DFT results

Zr10MoBi5 (#97) by r2SCAN -> V_zz at the Mo nucleus 7.39 ×10²¹ V/m², (V_xx − V_yy)/V_zz at the Mo site 0.00, absolute value of eQV_zz/h at the molybdenum nucleus 3.93 MHz, highest Mo NQR frequency 1.18 MHz
Ga2AlVO6 (#15) by r²SCAN+U -> V_zz at the Ga nucleus -4.07 ×10²¹ V/m², (V_xx − V_yy)/V_zz at the Ga site 0.29, absolute value of eQV_zz/h at the gallium nucleus 16.8 MHz, highest Ga NQR frequency 8.53 MHz, V_zz at the Al nucleus -0.93 ×10²¹ V/m², (V_xx − V_yy)/V_zz at the Al site 0.56
CsPCl6 (#166) by r²SCAN+rVV10 -> V_zz at the Cl nucleus 30.3 ×10²¹ V/m², (V_xx − V_yy)/V_zz at the Cl site 0.05, absolute value of eQV_zz/h at the chlorine nucleus 59.9 MHz, highest Cl NQR frequency 30.0 MHz
SrLaAgTeS2 (#63) by r²SCAN+rVV10 -> V_zz at the S nucleus 5.35 ×10²¹ V/m², (V_xx − V_yy)/V_zz at the S site 0.20, absolute value of eQV_zz/h at the sulfur nucleus 8.97 MHz, highest S NQR frequency 4.51 MHz